compound  symmetry  theory  remark  result
Na3MgP  No. 164  r2SCAN  -  cell volume (10 atoms) 305.5 Å³; volume per atom 30.55 Å³
PtNi3Si4  No. 146  PBEsol  -  cell volume (hexagonal axes) 288.5 Å³; number of atoms in the cell 24; volume per atom 12.02 Å³
tetragonal ZrO2  -  rigid-ion Morse (force field)  doubtful  cell volume 66.03 Å³; number of atoms in the cell 6
AlBSF4  F-43m  PBEsol  -  cell volume (28 atoms) 322.3 Å³
YScIn2N4  No. 8  SevenNet-0 (machine-learned potential)  -  cell volume (16 atoms) 210.0 Å³; volume per atom 13.13 Å³
As2SSe2  No. 12  HSE06+D3(BJ)  -  cell volume (Z = 4) 435.9 Å³
CuMnGaSe3  No. 8  r2SCAN  -  cell volume (Z = 2) 274.2 Å³
NaSn2N3  No. 36  r²SCAN+rVV10  -  cell volume 372.0 Å³; number of formula units Z 4